Calculated properties

1. K2VF5·H2O in C2/c: r2SCAN+U average K Bader charge 0.90 e, average V Bader charge 2.10 e, average O Bader charge -1.31 e, average H Bader charge 0.67 e, average F Bader charge -0.78 e
2. Tl4S3 in P21/c: r2SCAN+rVV10 average Tl Bader charge 0.65 e, average S Bader charge -0.86 e
3. CuY6Sb2 in P-62m: r2SCAN+rVV10 average Y Bader charge 1.20 e, average Cu Bader charge -2.73 e, average Sb Bader charge -2.23 e
4. Co3P6O20 in C2221: r2SCAN+U average Co Bader charge 1.93 e, average P Bader charge 3.89 e, average O Bader charge -1.46 e
5. Ac2CeRb2O6 in C2/m: r2SCAN average Rb Bader charge 0.83 e, average Ce Bader charge 2.28 e, average Ac Bader charge 2.20 e, average O Bader charge -1.39 e
6. C12H16ClN3O2S in P-1: r2SCAN+rVV10 average C Bader charge 0.32 e, average H Bader charge 0.16 e, average O Bader charge -1.25 e, average N Bader charge -1.32 e, average S Bader charge 0.33 e, average Cl Bader charge -0.24 e
7. BeZnSe2 in Pmc21: r2SCAN average Zn Bader charge 0.83 e, average Be Bader charge 1.64 e, average Se Bader charge -1.23 e
8. Zn2PtIr2MgY3 in Amm2: r2SCAN average Y Bader charge 1.69 e, average Mg Bader charge 1.49 e, average Ir Bader charge -2.26 e, average Pt Bader charge -2.06 e, average Zn Bader charge 0.01 e
9. CoY3La in Pm-3m: r2SCAN average La Bader charge 0.24 e, average Y Bader charge 0.98 e, average Co Bader charge -3.19 e
10. ordered MnCoNiIn0.5Ga0.5 in P-4m2: r2SCAN average Mn Bader charge 0.56 e, average Co Bader charge -0.29 e, average Ni Bader charge -0.50 e, average In Bader charge 0.25 e, average Ga Bader charge 0.21 e
11. GaZnBa2 in R3m: r2SCAN+rVV10 average Ba Bader charge 0.87 e, average Zn Bader charge -0.54 e, average Ga Bader charge -1.02 e
12. NdLi3Sb2 in P-3m1: r2SCAN average Li Bader charge 0.86 e, average Nd Bader charge 1.61 e, average Sb Bader charge -2.10 e
13. OsHgCa2O6 in R3: r2SCAN average Ca Bader charge 1.61 e, average Hg Bader charge 0.90 e, average Os Bader charge 2.55 e, average O Bader charge -1.11 e
14. Ni3HfP2 in C2/m: r2SCAN average Hf Bader charge 1.81 e, average Ni Bader charge -0.04 e, average P Bader charge -0.85 e
15. Ba2Pd6SiB in R-3m: r2SCAN average Ba Bader charge 1.28 e, average Pd Bader charge -0.46 e, average Si Bader charge 0.21 e, average B Bader charge -0.03 e
16. BiAu2Mg2 in P4/mbm: r2SCAN average Mg Bader charge 1.61 e, average Au Bader charge -1.52 e, average Bi Bader charge -0.18 e